Crystal & Space group & System & Functional & Result \\
\hline
FeZn$_{6}$ & Fm$\bar{3}$m & +3% biaxial strain in the (111) plane & PBEsol+DMFT & electronic specific-heat coefficient γ 15.085 mJ/(mol K²) \\
Zr6CBi & R-3 & - & DFT (r2SCAN) & hull distance 68 meV/atom; cohesive energy 5.88 eV/atom; DOS at the Fermi level 0.42 per eV per atom; Sommerfeld parameter γ from the bare DOS at E$_{F}$ 7.92 mJ/(mol K²); D$_{calc}$ 7.44 g/cc; formation energy with SOC -0.363 eV/atom \\
BaMgPt$_{2}$Ga & I$\bar{4}$m2 & - & DFT (r2SCAN) & hull distance 66 meV/atom; cohesive energy 4.44 eV/atom; DOS at the Fermi level 0.46 per eV per atom; Sommerfeld parameter γ from the bare DOS at E$_{F}$ 5.45 mJ/(mol K²); D$_{calc}$ 9.49 g/cc; formation energy with SOC -0.816 eV/atom \\
FrY$_{3}$F$_{10}$ & Fm$\bar{3}$m & - & DFT (r2SCAN) & phonon entropy S$_{ph}$(50 K) 27 J/(mol K); phonon entropy S$_{ph}$(100 K) 97 J/(mol K); phonon entropy S$_{ph}$(200 K) 244 J/(mol K); phonon entropy S$_{ph}$(298 K) 358 J/(mol K); phonon entropy S$_{ph}$(600 K) 587 J/(mol K); phonon entropy S$_{ph}$(1000 K) 760 J/(mol K) \\
SrLaMo$_{2}$O$_{8}$ & I$\bar{4}$ & - & r2SCAN+U & molar heat capacity at constant volume at 50 K 49 J/(mol K); molar heat capacity at constant volume at 100 K 118 J/(mol K); molar heat capacity at constant volume at 200 K 194 J/(mol K); molar heat capacity at constant volume at 298 K 232 J/(mol K); molar heat capacity at constant volume at 600 K 276 J/(mol K); molar heat capacity at constant volume at 1000 K 290 J/(mol K) \\
YbCdPb & P$\bar{6}$2m & - & DFT (r2SCAN) & hull distance 0.0 meV/atom; cohesive energy 2.44 eV/atom; DOS at the Fermi level 0.32 per eV per atom; Sommerfeld parameter γ from the bare DOS at E$_{F}$ 2.25 mJ/(mol K²); D$_{calc}$ 10.08 g/cc; formation energy with SOC -0.474 eV/atom \\
MnPd$_{7}$Sb$_{2}$ & I4/mmm & - & DFT (r2SCAN) & hull distance 52 meV/atom; cohesive energy 4.11 eV/atom; DOS at the Fermi level 0.32 per eV per atom; Sommerfeld parameter γ from the bare DOS at E$_{F}$ 7.4 mJ/(mol K²); D$_{calc}$ 9.92 g/cc; formation energy with SOC -0.400 eV/atom \\
ZnIn6Ga & Amm2 & - & DFT (r2SCAN) & cohesive energy 2.26 eV/atom; DOS at the Fermi level 0.41 per eV per atom; Sommerfeld parameter γ from the bare DOS at E$_{F}$ 7.76 mJ/(mol K²); D$_{calc}$ 7.13 g/cc \\
Ti$_{2}$NbFe & Cmmm & - & PBEsol+DMFT & electronic specific-heat coefficient γ 9.464 mJ/(mol K²) \\
La$_{2}$ScMg$_{6}$ & P6/mmm & - & DFT (r2SCAN) & hull distance 70 meV/atom; cohesive energy 2.53 eV/atom; DOS at the Fermi level 0.89 per eV per atom; Sommerfeld parameter γ from the bare DOS at E$_{F}$ 18.90 mJ/(mol K²); D$_{calc}$ 3.23 g/cc \\
Sc$_{3}$Pd$_{2}$Ga$_{3}$ & P$\bar{6}$2m & - & DFT (r2SCAN) & hull distance 77 meV/atom; cohesive energy 4.36 eV/atom; DOS at the Fermi level 0.56 per eV per atom; Sommerfeld parameter γ from the bare DOS at E$_{F}$ 10.64 mJ/(mol K²); D$_{calc}$ 6.40 g/cc \\
CaCu5-type SrPt$_{5}$ & - & - & r2SCAN+rVV10, harmonic, at constant volume & harmonic heat capacity at 298 K by r2SCAN 145.2 J/(mol K) \\
Au$_{3}$In$_{2}$:Sn (4 Sn_In per 8 In sites) & - & - & DFT (r2SCAN) & relative volume change upon formation from the pure elements 2.43 %; formation enthalpy -0.157 eV/atom; E$_{hull}$ (compound itself excluded from the hull) 0.032 eV/atom \\
Co3CuAl3 & Cm & - & PBEsol+DMFT & electronic specific-heat coefficient γ 56.798 mJ/(mol K²) \\
TaMo$_{2}$Si$_{6}$ & C222 & - & PBEsol+DMFT & electronic specific-heat coefficient γ 6.093 mJ/(mol K²) \\
SrCaZnSbAs & Cmc21 & - & r2SCAN+rVV10 & molar heat capacity at constant volume at 50 K 48.5 J/(mol K); molar heat capacity at constant volume at 100 K 91.0 J/(mol K); molar heat capacity at constant volume at 200 K 114.5 J/(mol K); molar heat capacity at constant volume at 298 K 120.0 J/(mol K); molar heat capacity at constant volume at 600 K 123.5 J/(mol K); molar heat capacity at constant volume at 1000 K 124.5 J/(mol K) \\
Mg$_{2}$NiAg & Fm$\bar{3}$m & - & DFT (r2SCAN) & frequency of the lowest Γ-point optical mode (negative values denote imaginary frequencies) 108.7 1/cm; average linear thermal expansion coefficient at 300 K 17.97 ppm/K; mean Gruneisen parameter ⟨γ⟩ (300 K) 1.826; constant-pressure heat capacity (Cp) at 300 K 96.96 J/(mol K); entropy at 298.15 K 135.04 J/(mol K) \\
BaCaTe2 & R-3m & - & r2SCAN+rVV10 & phonon entropy S$_{ph}$(50 K) 31.2 J/(mol K); phonon entropy S$_{ph}$(100 K) 79.2 J/(mol K); phonon entropy S$_{ph}$(200 K) 141.2 J/(mol K); phonon entropy S$_{ph}$(298 K) 179.6 J/(mol K); phonon entropy S$_{ph}$(600 K) 248.4 J/(mol K); phonon entropy S$_{ph}$(1000 K) 299.2 J/(mol K) \\
MnFe & P4/nmm & - & DFT (r2SCAN) & hull distance 82 meV/atom; cohesive energy 3.87 eV/atom; DOS at the Fermi level 0.58 per eV per atom; Sommerfeld parameter γ from the bare DOS at E$_{F}$ 2.74 mJ/(mol K²); D$_{calc}$ 7.01 g/cc \\
La2CoNi3Ge4 & P-4m2 & - & DFT (r2SCAN) & hull distance 9 meV/atom; cohesive energy 4.87 eV/atom; DOS at the Fermi level 0.56 per eV per atom; Sommerfeld parameter γ from the bare DOS at E$_{F}$ 13.2 mJ/(mol K²); D$_{calc}$ 7.79 g/cc \\
Hf$_{2}$N$_{2}$O & I4/mmm & - & DFT (r2SCAN) & frequency of the lowest Γ-point optical mode (negative values denote imaginary frequencies) 172.0 1/cm; constant-pressure heat capacity (Cp) at 300 K 93.05 J/(mol K); entropy at 298.15 K 103.20 J/(mol K) \\
Co$_{3}$NiGa$_{4}$ & P4/mmm & - & DFT (r2SCAN) & hull distance 19 meV/atom; cohesive energy 4.01 eV/atom; DOS at the Fermi level 0.36 per eV per atom; Sommerfeld parameter γ from the bare DOS at E$_{F}$ 6.72 mJ/(mol K²); D$_{calc}$ 9.08 g/cc \\
MgMn$_{2}$Ni$_{9}$ & P4/mmm & - & DFT (r2SCAN) & hull distance 38 meV/atom; cohesive energy 4.31 eV/atom; DOS at the Fermi level 0.54 per eV per atom; Sommerfeld parameter γ from the bare DOS at E$_{F}$ 15.4 mJ/(mol K²); D$_{calc}$ 8.09 g/cc \\
Co$_{3}$Ag$_{2}$Al & C2/m & - & PBEsol+DMFT & electronic specific-heat coefficient γ 107.58 mJ/(mol K²) \\